Simulation summary

Ba$_3$Al$_2$As$_4$ (Pnma, no. 62) was studied in r2SCAN+rVV10 shifted to the HSE06 gap, where its calculated onset–gap separation (E$_{onset}$ − E$_{gap}$) equals 0.17 eV, its direct absorption onset at α = 10 μm⁻¹ equals 2.49 eV, its direct-transition absorption coefficient α(589 nm) equals 1.7 per μm and its ideal PCE at 0.5 μm absorber thickness (direct transitions only) equals 21.2 %.

Within hybrid DFT (HSE06), Be$_{26}$PdS$_{27}$ (F-43m, no. 216) is found to have a calculated energy band gap of 0.35 eV.

Within DFT (r2SCAN), MnP-type NiSi is found to have a G of 93 GPa and an elastic modulus of 239 GPa. Measurements on NiSi (Pnma) find a Young's modulus of 132 GPa (average for polycrystalline thin film).

Within r2SCAN+rVV10, Fm-3m Al(111) on Immm Nb3B4(001), fit 2 is found to have an interface separation energy of 3.60 J m-2, a shortest interatomic distance across the interface of 2.44 angstrom and a contact potential difference Φ(Al) − Φ(Nb$_3$B$_4$) of 0.0446 eV.